First-principles data

BeO (beryllium monoxide) in Ima2, temperature: 300, grain: 20 by Boltzmann equation in PET-MAD, on a structure that the potential relaxed and DFT didn't -> off-diagonal share of the lattice thermal conductivity at 300 K in an MLIP-based BTE calculation 1.93 %, Γ_4ph/Γ_total of heat-carrying modes (300 K, BTE, ML potential) 4.2 %, Λ_50 at 300 K (phonon BTE, MLIP) 85.4 nm, a-axis lattice thermal conductivity at 300 K (BTE, machine-learned potential) 28.22 W/m·K, b-axis lattice thermal conductivity at 300 K (machine-learned interatomic potential, phonon BTE) 38.39 W/m·K, lattice contribution to the c-axis thermal conductivity at 300 K from Boltzmann transport theory with a machine learning potential (MLP) 57.04 W/m·K; vs lab value: BeO (P63mc): thermal conductivity 240 W/(m K) (298 K); BeO (bromellite, P63mc): thermal conductivity 370 W/(m K) (in the basal plane)
Hf4Te3Se5 in Pm, temperature: 300 by Boltzmann equation in PET-MAD, on a structure that the potential relaxed and DFT didn't -> off-diagonal share of the lattice thermal conductivity at 300 K in an MLIP-based BTE calculation 3.46 %, Γ_4ph/Γ_total of heat-carrying modes (300 K, BTE, ML potential) 8.0 %, Λ_50 at 300 K (phonon BTE, MLIP) 60.7 nm, a-axis lattice thermal conductivity at 300 K (BTE, machine-learned potential) 3.87 W/m·K, b-axis lattice thermal conductivity at 300 K (machine-learned interatomic potential, phonon BTE) 6.73 W/m·K, lattice contribution to the c-axis thermal conductivity at 300 K from Boltzmann transport theory with a machine learning potential (MLP) 0.79 W/m·K
LiTaSe2 in R3m, temperature: 300 by Boltzmann equation in PET-MAD, on a structure that the potential relaxed and DFT didn't -> off-diagonal share of the lattice thermal conductivity at 300 K in an MLIP-based BTE calculation 1.56 %, Γ_4ph/Γ_total of heat-carrying modes (300 K, BTE, ML potential) 14.6 %, Λ_50 at 300 K (phonon BTE, MLIP) 22.8 nm, a-axis lattice thermal conductivity at 300 K (BTE, machine-learned potential) 6.99 W/m·K, b-axis lattice thermal conductivity at 300 K (machine-learned interatomic potential, phonon BTE) 6.99 W/m·K, lattice contribution to the c-axis thermal conductivity at 300 K from Boltzmann transport theory with a machine learning potential (MLP) 2.17 W/m·K
Al2 As2 Ca1 Si2 in R-3m, temperature: 300 by Boltzmann equation in PET-MAD, on a structure that the potential relaxed and DFT didn't -> off-diagonal share of the lattice thermal conductivity at 300 K in an MLIP-based BTE calculation 1.15 %, Γ_4ph/Γ_total of heat-carrying modes (300 K, BTE, ML potential) 8.0 %, Λ_50 at 300 K (phonon BTE, MLIP) 48.8 nm, a-axis lattice thermal conductivity at 300 K (BTE, machine-learned potential) 20.19 W/m·K, b-axis lattice thermal conductivity at 300 K (machine-learned interatomic potential, phonon BTE) 20.19 W/m·K, lattice contribution to the c-axis thermal conductivity at 300 K from Boltzmann transport theory with a machine learning potential (MLP) 12.07 W/m·K
As1 Cu1 Li2 in F-43m, temperature: 300 by Boltzmann equation in PET-MAD, on a structure that the potential relaxed and DFT didn't -> off-diagonal share of the lattice thermal conductivity at 300 K in an MLIP-based BTE calculation 9.34 %, Γ_4ph/Γ_total of heat-carrying modes (300 K, BTE, ML potential) 14.6 %, Λ_50 at 300 K (phonon BTE, MLIP) 7.8 nm, a-axis lattice thermal conductivity at 300 K (BTE, machine-learned potential) 2.80 W/m·K, b-axis lattice thermal conductivity at 300 K (machine-learned interatomic potential, phonon BTE) 2.80 W/m·K, lattice contribution to the c-axis thermal conductivity at 300 K from Boltzmann transport theory with a machine learning potential (MLP) 2.80 W/m·K
Ag1 Ga1 Se3 Zn1 in Cm, temperature: 300 by Boltzmann equation in PET-MAD, on a structure that the potential relaxed and DFT didn't -> off-diagonal share of the lattice thermal conductivity at 300 K in an MLIP-based BTE calculation 3.85 %, Γ_4ph/Γ_total of heat-carrying modes (300 K, BTE, ML potential) 22.7 %, Λ_50 at 300 K (phonon BTE, MLIP) 62.2 nm, a-axis lattice thermal conductivity at 300 K (BTE, machine-learned potential) 2.54 W/m·K, b-axis lattice thermal conductivity at 300 K (machine-learned interatomic potential, phonon BTE) 2.42 W/m·K, lattice contribution to the c-axis thermal conductivity at 300 K from Boltzmann transport theory with a machine learning potential (MLP) 2.18 W/m·K
KYTe2 in R-3m, temperature: 300, grain: 50 by Boltzmann equation in PET-MAD, on a structure that the potential relaxed and DFT didn't -> off-diagonal share of the lattice thermal conductivity at 300 K in an MLIP-based BTE calculation 3.00 %, Γ_4ph/Γ_total of heat-carrying modes (300 K, BTE, ML potential) 14.0 %, Λ_50 at 300 K (phonon BTE, MLIP) 17.2 nm, a-axis lattice thermal conductivity at 300 K (BTE, machine-learned potential) 3.66 W/m·K, b-axis lattice thermal conductivity at 300 K (machine-learned interatomic potential, phonon BTE) 3.66 W/m·K, lattice contribution to the c-axis thermal conductivity at 300 K from Boltzmann transport theory with a machine learning potential (MLP) 2.08 W/m·K
Ag2AuTaTe4 in P-42m, temperature: 300 by Boltzmann equation in PET-MAD, on a structure that the potential relaxed and DFT didn't -> off-diagonal share of the lattice thermal conductivity at 300 K in an MLIP-based BTE calculation 4.61 %, Γ_4ph/Γ_total of heat-carrying modes (300 K, BTE, ML potential) 31.8 %, Λ_50 at 300 K (phonon BTE, MLIP) 67.8 nm, a-axis lattice thermal conductivity at 300 K (BTE, machine-learned potential) 1.03 W/m·K, b-axis lattice thermal conductivity at 300 K (machine-learned interatomic potential, phonon BTE) 1.03 W/m·K, lattice contribution to the c-axis thermal conductivity at 300 K from Boltzmann transport theory with a machine learning potential (MLP) 1.41 W/m·K
ScAlTeO6 in P312, temperature: 300 by Boltzmann equation in PET-MAD, on a structure that the potential relaxed and DFT didn't -> off-diagonal share of the lattice thermal conductivity at 300 K in an MLIP-based BTE calculation 1.00 %, Γ_4ph/Γ_total of heat-carrying modes (300 K, BTE, ML potential) 2.0 %, Λ_50 at 300 K (phonon BTE, MLIP) 47.6 nm, a-axis lattice thermal conductivity at 300 K (BTE, machine-learned potential) 15.14 W/m·K, b-axis lattice thermal conductivity at 300 K (machine-learned interatomic potential, phonon BTE) 15.14 W/m·K, lattice contribution to the c-axis thermal conductivity at 300 K from Boltzmann transport theory with a machine learning potential (MLP) 11.18 W/m·K
YZnAsO in R-3m, temperature: 300 by Boltzmann equation in PET-MAD, on a structure that the potential relaxed and DFT didn't -> off-diagonal share of the lattice thermal conductivity at 300 K in an MLIP-based BTE calculation 3.46 %, Γ_4ph/Γ_total of heat-carrying modes (300 K, BTE, ML potential) 8.5 %, Λ_50 at 300 K (phonon BTE, MLIP) 46.0 nm, a-axis lattice thermal conductivity at 300 K (BTE, machine-learned potential) 6.00 W/m·K, b-axis lattice thermal conductivity at 300 K (machine-learned interatomic potential, phonon BTE) 6.00 W/m·K, lattice contribution to the c-axis thermal conductivity at 300 K from Boltzmann transport theory with a machine learning potential (MLP) 4.01 W/m·K